DFT results

At the CHGNet 0.3.0 (machine-learned potential) level, orthorhombic KCNS shows a unit cell volume (16 atoms) of 359.7 Å³.
At the optPBE-vdW level, W3Ta2NbAl2 in #6 shows a cell volume V (Z = 1) of 132.9 Å³.
At the r2SCAN+rVV10 level, Ag2ScInTe4 in #121 shows a cell volume of 534.1 Å³ and a number of atoms in the cell of 16.
According to PBE+D3(BJ), Sn3GeTe8 in #10 has a unit cell volume of 354.0 Å³ and a number of formula units Z of 1.
According to PBEsol+D3, Ca2MgCdN2I2 in #35 has a unit cell volume of 401.5 Å³ and a number of atoms in the cell of 16.
According to r2SCAN, Ti20SnGeS36 in P3m1 has a cell volume of 1150 Å³ and a number of formula units Z of 1.
At the r2SCAN level, CaPdPt2B in #123 shows a conventional cell volume of 78.40 Å³ and a number of atoms in the cell of 5.
According to r2SCAN, xenotime yttrium phosphate has a volume of the unit cell of 287.0 Å³ and a number of atoms in the cell of 24.
At the r2SCAN level, Ta2MoN5 in #13 shows a volume of the unit cell of 401.6 Å³ and a number of atoms in the cell of 32.
At the r2SCAN+rVV10 level, PtOF2 in Cmmm shows a cell volume (8 atoms) of 119.3 Å³ and a volume per atom of 14.91 Å³.
According to r2SCAN+rVV10, orthorhombic gallium(III) selenide has a volume of the conventional unit cell (Z = 2) of 246.4 Å³.
At the HSE06 level, SnPb3Ge4 in P3m1 shows a cell volume (8 atoms) of 246.9 Å³ and a volume per atom of 30.86 Å³.